Compound  Space group  Functional  Result
ErNi2B2C  #139  r2SCAN meta-GGA  interband ε2 (3 eV) 13; interband ε2 (5 eV) 5.5
hexagonal Mg$_2$RhIn$_3$  P6$_3$/mmc, hexagonal  r2SCAN meta-GGA  interband ε2 (3 eV) 14; interband ε2 (5 eV) 5.2
monoclinic LaCu$_2$Sn$_2$  P2$_1$/m, monoclinic  r2SCAN meta-GGA  interband ε2 (0.5 eV) 64; interband ε2 (0.75 eV) 27; interband ε2 (1 eV) 18; interband ε2 (1.25 eV) 17; interband ε2 (1.5 eV) 18; interband ε2 (2 eV) 19
hexagonal Ag$_3$Ni$_2$O$_4$  P6$_3$/mmc, hexagonal  r2SCAN meta-GGA  interband ε2 (0.5 eV) 25; interband ε2 (0.75 eV) 10; interband ε2 (1 eV) 6.2; interband ε2 (1.25 eV) 6.3; interband ε2 (1.5 eV) 7.4; interband ε2 (2 eV) 8.6
tetragonal Sc$_2$Ni$_2$Rh$_4$P  I4/mmm, tetragonal  r2SCAN meta-GGA  interband ε2 (3 eV) 15; interband ε2 (5 eV) 8.8
tetragonal YCu$_6$Si$_2$  P4/mmm, tetragonal  r2SCAN meta-GGA  interband ε2 (3 eV) 12; interband ε2 (5 eV) 7.9
orthorhombic GdMnGe  Pnma, orthorhombic  r2SCAN meta-GGA  interband ε2 (3 eV) 12; interband ε2 (5 eV) 9.6
ZrIr  Pm-3m  r2SCAN meta-GGA  interband ε2 (3 eV) 14; interband ε2 (5 eV) 12
Ca2NiIn2  C2/m  r2SCAN meta-GGA  interband ε2 (0.5 eV) 65; interband ε2 (0.75 eV) 41; interband ε2 (1 eV) 24; interband ε2 (1.25 eV) 19; interband ε2 (1.5 eV) 20; interband ε2 (2 eV) 15
orthorhombic Ir$_2$Zn$_2$B  Cmcm, orthorhombic  r2SCAN meta-GGA  interband ε2 (0.5 eV) 45; interband ε2 (0.75 eV) 37; interband ε2 (1 eV) 26; interband ε2 (1.25 eV) 21; interband ε2 (1.5 eV) 15; interband ε2 (2 eV) 16
orthorhombic TlAg$_6$O$_8$(NO$_3$)  Fmm2, orthorhombic  r2SCAN meta-GGA  interband ε2 (0.5 eV) 20; interband ε2 (0.75 eV) 8.4; interband ε2 (1 eV) 2.8; interband ε2 (1.25 eV) 1.5; interband ε2 (1.5 eV) 0.88; interband ε2 (2 eV) 4.3
orthorhombic Ca$_2$NiIrSn$_4$  Amm2, orthorhombic  r2SCAN meta-GGA  interband ε2 (0.5 eV) 45; interband ε2 (0.75 eV) 29; interband ε2 (1 eV) 22; interband ε2 (1.25 eV) 24; interband ε2 (1.5 eV) 19; interband ε2 (2 eV) 15
tetragonal BaAu$_2$ZnSn  I-4m2, tetragonal  r2SCAN meta-GGA  interband ε2 (3 eV) 5.8; interband ε2 (5 eV) 4.9
tetragonal HfTi$_2$Al$_5$  I4/mmm, tetragonal  r2SCAN meta-GGA  interband ε2 (3 eV) 17; interband ε2 (5 eV) 12
monoclinic TaNb$_4$Se$_2$S$_2$  C2/m, monoclinic  r2SCAN meta-GGA  interband ε2 (3 eV) 14; interband ε2 (5 eV) 8.2
HfPd5Zn  P4/mmm  r2SCAN meta-GGA  interband ε2 (0.5 eV) 30; interband ε2 (0.75 eV) 19; interband ε2 (1 eV) 13; interband ε2 (1.25 eV) 10; interband ε2 (1.5 eV) 11; interband ε2 (2 eV) 16
monoclinic BaAu$_2$BiSb  P2$_1$/m, monoclinic  r²SCAN+rVV10  interband ε2 (3 eV) 15; interband ε2 (5 eV) 6.7
Ti4ZnSbN2  P-6m2  r2SCAN meta-GGA  interband ε2 (0.5 eV) 72; interband ε2 (0.75 eV) 50; interband ε2 (1 eV) 47; interband ε2 (1.25 eV) 35; interband ε2 (1.5 eV) 25; interband ε2 (2 eV) 21
orthorhombic SrNi$_4$As$_2$  Cmmm, orthorhombic  r2SCAN meta-GGA  interband ε2 (3 eV) 6.5; interband ε2 (5 eV) 6.3
tetragonal ScTl  P4/mmm, tetragonal  r2SCAN meta-GGA  interband ε2 (3 eV) 12; interband ε2 (5 eV) 10
tetragonal HfCuGaGe  P4/nmm, tetragonal  r2SCAN meta-GGA  interband ε2 (0.5 eV) 59; interband ε2 (0.75 eV) 48; interband ε2 (1 eV) 26; interband ε2 (1.25 eV) 17; interband ε2 (1.5 eV) 18; interband ε2 (2 eV) 13
hexagonal Mg$_7$Zn$_3$  P6$_3$mc, hexagonal  r2SCAN meta-GGA  interband ε2 (0.5 eV) 193; interband ε2 (0.75 eV) 107; interband ε2 (1 eV) 81; interband ε2 (1.25 eV) 54; interband ε2 (1.5 eV) 35; interband ε2 (2 eV) 18
monoclinic KAgSbSe$_3$  P2$_1$/m, monoclinic  r²SCAN+rVV10  interband ε2 (3 eV) 7.8; interband ε2 (5 eV) 7.8
cubic TiNbVAl  F-43m, cubic  r2SCAN meta-GGA  interband ε2 (0.5 eV) 13; interband ε2 (0.75 eV) 19; interband ε2 (1 eV) 23; interband ε2 (1.25 eV) 33; interband ε2 (1.5 eV) 32; interband ε2 (2 eV) 30